Calculated properties

Task: estimate the r²SCAN+rVV10 result for Cl6Rb2Th (P21/c).
Answer: principal EFG component V_zz at the Rb site 1.00 ×10²¹ V/m², η_Q(Rb) 0.86, magnitude of the Rb quadrupole coupling constant 3.21 MHz, highest Rb NQR frequency 1.79 MHz, principal EFG component V_zz at the Th site 5.87 ×10²¹ V/m² and η_Q(Th) 0.72

Q: What does r²SCAN+rVV10 give for SrCu (P63/mmc)?
A: The principal EFG component V_zz at the Sr site is -1.17 ×10²¹ V/m², the η_Q(Sr) is 0.00, the magnitude of the Sr quadrupole coupling constant is 8.65 MHz and the highest Sr NQR frequency is 1.44 MHz.

Q: What does r²SCAN+rVV10 give for C6H19N4O7P (P21)?
A: The principal EFG component V_zz at the P site is 4.36 ×10²¹ V/m² and the η_Q(P) is 0.84.

Q: What does r²SCAN+rVV10 give for Cl6Cs2RbRh (Fm-3m)?
A: The principal EFG component V_zz at the Cs site is 0.00 ×10²¹ V/m², the principal EFG component V_zz at the Rb site is 0.00 ×10²¹ V/m², the principal EFG component V_zz at the Rh site is 0.00 ×10²¹ V/m², the principal EFG component V_zz at the Cl site is 17.9 ×10²¹ V/m², the η_Q(Cl) is 0.00 and the magnitude of the Cl quadrupole coupling constant is 35.3 MHz.

Q: What does r²SCAN+rVV10 give for La6AlSb2 (P-62m)?
A: The principal EFG component V_zz at the Al site is -1.82 ×10²¹ V/m², the η_Q(Al) is 0.00, the magnitude of the Al quadrupole coupling constant is 6.45 MHz, the highest Al NQR frequency is 1.94 MHz, the principal EFG component V_zz at the Sb site is 2.66 ×10²¹ V/m² and the η_Q(Sb) is 0.00.

Task: estimate the r²SCAN result for AgBa4Cu3 (Pmm2).
Answer: principal EFG component V_zz at the Ag site 7.57 ×10²¹ V/m² and η_Q(Ag) 0.38

Task: estimate the r²SCAN result for BiCa2O6V (Cmc21).
Answer: principal EFG component V_zz at the Ca site -2.96 ×10²¹ V/m², η_Q(Ca) 0.90, magnitude of the Ca quadrupole coupling constant 2.92 MHz, highest Ca NQR frequency 0.572 MHz, principal EFG component V_zz at the Bi site -31.0 ×10²¹ V/m² and η_Q(Bi) 0.25

Q: What does r²SCAN give for AgCa2Ge2 (C2/m)?
A: The principal EFG component V_zz at the Ag site is 7.85 ×10²¹ V/m² and the η_Q(Ag) is 0.47.

Task: estimate the r²SCAN+rVV10 result for CePb3Se6Tl2 (C2/m).
Answer: principal EFG component V_zz at the Tl site 2.30 ×10²¹ V/m² and η_Q(Tl) 0.81

Task: estimate the r²SCAN+rVV10 result for C14H8BrFe2NO6S2 (P-1).
Answer: principal EFG component V_zz at the N site -11.0 ×10²¹ V/m², η_Q(N) 0.03, magnitude of the N quadrupole coupling constant 5.46 MHz, highest N NQR frequency 4.13 MHz, principal EFG component V_zz at the Br site 73.6 ×10²¹ V/m² and η_Q(Br) 0.10

Q: What does r²SCAN give for AgAlCa6 (I4/mmm)?
A: The principal EFG component V_zz at the Ag site is 1.21 ×10²¹ V/m², the η_Q(Ag) is 0.00, the principal EFG component V_zz at the Al site is 0.11 ×10²¹ V/m², the η_Q(Al) is 0.00, the magnitude of the Al quadrupole coupling constant is 0.395 MHz and the highest Al NQR frequency is 0.119 MHz.

Q: What does r²SCAN give for AgAl2O(BO3)2 (C2)?
A: The principal EFG component V_zz at the B site is 2.67 ×10²¹ V/m², the η_Q(B) is 0.18, the magnitude of the B quadrupole coupling constant is 2.62 MHz and the highest B NQR frequency is 1.32 MHz.

Task: estimate the r²SCAN+rVV10 result for La4SbAsSe2 (P2/m).
Answer: principal EFG component V_zz at the Sb site 1.59 ×10²¹ V/m², η_Q(Sb) 0.30, magnitude of the Sb quadrupole coupling constant 20.8 MHz, highest Sb NQR frequency 6.14 MHz, principal EFG component V_zz at the As site 1.13 ×10²¹ V/m² and η_Q(As) 0.07

Task: estimate the r²SCAN+rVV10 result for C5H9ClN6O2 (P21).
Answer: principal EFG component V_zz at the Cl site 1.58 ×10²¹ V/m², η_Q(Cl) 0.89, magnitude of the Cl quadrupole coupling constant 3.13 MHz and highest Cl NQR frequency 1.76 MHz

Q: What does r²SCAN+rVV10 give for AuBa2HfTe5 (Cmc21)?
A: The principal EFG component V_zz at the Hf site is -9.66 ×10²¹ V/m², the magnitude of the Hf quadrupole coupling constant is 787 MHz and the highest Hf NQR frequency is 168 MHz.

Q: What does r²SCAN give for Ag5CaSn2 (Immm)?
A: The principal EFG component V_zz at the Ca site is -0.93 ×10²¹ V/m², the η_Q(Ca) is 0.97, the magnitude of the Ca quadrupole coupling constant is 0.918 MHz, the highest Ca NQR frequency is 0.177 MHz, the principal EFG component V_zz at the Sn site is 6.47 ×10²¹ V/m² and the η_Q(Sn) is 0.95.

Q: What does r²SCAN+rVV10 give for PuSe8Tl4Y3 (R-3m)?
A: The principal EFG component V_zz at the Y site is 1.00 ×10²¹ V/m² and the η_Q(Y) is 0.27.

Q: What does r²SCAN+rVV10 give for La6RhSb2 (P-62m)?
A: The principal EFG component V_zz at the Rh site is 10.8 ×10²¹ V/m², the η_Q(Rh) is 0.33, the principal EFG component V_zz at the Sb site is -1.82 ×10²¹ V/m², the η_Q(Sb) is 0.97, the magnitude of the Sb quadrupole coupling constant is 23.9 MHz and the highest Sb NQR frequency is 6.35 MHz.

Q: What does r²SCAN+rVV10 give for C5H6LiN3O3 (P21/c)?
A: The principal EFG component V_zz at the Li site is 0.138 ×10²¹ V/m², the η_Q(Li) is 0.45, the magnitude of the Li quadrupole coupling constant is 0.134 MHz and the highest Li NQR frequency is 0.069 MHz.

Q: What does r²SCAN give for palladium diselenide (Pbcn)?
A: The principal EFG component V_zz at the Se site is 29.2 ×10²¹ V/m² and the η_Q(Se) is 0.38.

Task: estimate the r²SCAN+rVV10 result for LaSb2Y (R-3m).
Answer: principal EFG component V_zz at the Sb site 0.05 ×10²¹ V/m², η_Q(Sb) 0.00, magnitude of the Sb quadrupole coupling constant 0.666 MHz and highest Sb NQR frequency 0.200 MHz

Q: What does r²SCAN give for Mg2Pd5 (C2/c)?
A: The principal EFG component V_zz at the Mg site is -0.23 ×10²¹ V/m², the η_Q(Mg) is 0.57, the magnitude of the Mg quadrupole coupling constant is 1.12 MHz and the highest Mg NQR frequency is 0.317 MHz.

Q: What does r²SCAN give for Na2RhO3 (C2/m)?
A: The principal EFG component V_zz at the Rh site is -6.96 ×10²¹ V/m² and the η_Q(Rh) is 0.04.

Q: What does r²SCAN+rVV10 give for Ag2AuRbSe2 (Pnnm)?
A: The principal EFG component V_zz at the Rb site is -2.53 ×10²¹ V/m², the η_Q(Rb) is 0.25, the magnitude of the Rb quadrupole coupling constant is 8.18 MHz, the highest Rb NQR frequency is 4.13 MHz, the principal EFG component V_zz at the Ag site is -11.6 ×10²¹ V/m² and the η_Q(Ag) is 0.76.

Task: estimate the r²SCAN result for PdPtTi (Pnma).
Answer: principal EFG component V_zz at the Ti site 0.65 ×10²¹ V/m², η_Q(Ti) 0.51, magnitude of the Ti quadrupole coupling constant 3.89 MHz, highest Ti NQR frequency 0.812 MHz, principal EFG component V_zz at the Pd site 3.85 ×10²¹ V/m² and η_Q(Pd) 0.48

Task: estimate the r²SCAN result for AsCd2FO4 (C2/c).
Answer: principal EFG component V_zz at the As site 1.52 ×10²¹ V/m², η_Q(As) 0.75, magnitude of the As quadrupole coupling constant 11.4 MHz, highest As NQR frequency 6.22 MHz, principal EFG component V_zz at the F site 2.98 ×10²¹ V/m² and η_Q(F) 0.45

Q: What does r²SCAN give for SrAuIn2 (P21/m)?
A: The principal EFG component V_zz at the Sr site is 2.80 ×10²¹ V/m², the η_Q(Sr) is 0.96, the magnitude of the Sr quadrupole coupling constant is 20.7 MHz and the highest Sr NQR frequency is 3.17 MHz.

Q: What does r²SCAN+rVV10 give for C20H24CoN14O4 (P-1)?
A: The principal EFG component V_zz at the Co site is -13.1 ×10²¹ V/m², the η_Q(Co) is 0.77, the magnitude of the Co quadrupole coupling constant is 133 MHz and the highest Co NQR frequency is 26.7 MHz.

Q: What does r²SCAN+U give for K2Ni2O12S3 (P213)?
A: The principal EFG component V_zz at the S site is -0.72 ×10²¹ V/m², the η_Q(S) is 0.79, the magnitude of the S quadrupole coupling constant is 1.21 MHz and the highest S NQR frequency is 0.668 MHz.

Q: What does r²SCAN give for Mn3Ni2Y (Cmmm)?
A: The principal EFG component V_zz at the Y site is 5.20 ×10²¹ V/m², the η_Q(Y) is 0.24, the principal EFG component V_zz at the Ni site is -0.75 ×10²¹ V/m², the η_Q(Ni) is 0.75, the magnitude of the Ni quadrupole coupling constant is 2.93 MHz and the highest Ni NQR frequency is 1.60 MHz.

Q: What does r²SCAN give for Nb2RhTa (P42/mmc)?
A: The principal EFG component V_zz at the Ta site is 15.3 ×10²¹ V/m², the η_Q(Ta) is 0.00, the magnitude of the Ta quadrupole coupling constant is 1170 MHz, the highest Ta NQR frequency is 251 MHz, the principal EFG component V_zz at the Nb site is 10.4 ×10²¹ V/m² and the η_Q(Nb) is 0.24.

Q: What does r²SCAN give for BaPt4Si4 (I4/m)?
A: The principal EFG component V_zz at the Ba site is 12.4 ×10²¹ V/m², the η_Q(Ba) is 0.00, the magnitude of the Ba quadrupole coupling constant is 71.0 MHz, the highest Ba NQR frequency is 35.5 MHz, the principal EFG component V_zz at the Si site is 3.02 ×10²¹ V/m² and the η_Q(Si) is 0.07.